Calculated properties

Within r2SCAN, LaMgCuZn (F-43m) (remark: metallic, and in good metals electrons carry most of the heat) is found to have an electronic thermal conductivity κe at room temperature estimated using the Wiedemann-Franz law of 19 W/(m·K), a bulk-to-shear modulus ratio of 2.54, a vl of 3.99 km s⁻¹, a S-wave velocity VS of 2.03 km s⁻¹, an average sound velocity of 2.27 km s⁻¹, a Debye characteristic temperature of 245 K and a κL,min of 0.59 W/(m·K).